First-principles data

At the r²SCAN level, AlRhAcSi2 (space group I4mm) shows a cell volume of 196.2 Å³ and a number of formula units Z of 2.

At the SG4 level, Ti2IrPtCu2Al2 (space group P-4m2) shows a unit cell volume (Z = 1) of 111.5 Å³.

At the PET-MAD-S 1.6+D3(BJ) (machine-learned potential) level, InMg2NaSe4 (space group C2) shows a unit cell volume of 442.9 Å³ and a number of formula units Z of 2.

At the r²SCAN+rVV10 level, In4Te3S2 (space group C2/m) shows a unit-cell volume (18 atoms) of 501.7 Å³ and a volume per atom of 27.87 Å³.